Computed values

With r2SCAN+U, by a search for non-collinear orders, we obtain for AlFe3Mg7Ag7O3F27 (P3, no. 143) a net magnetic moment (non-collinear calculation) of 0.00 μB per formula unit.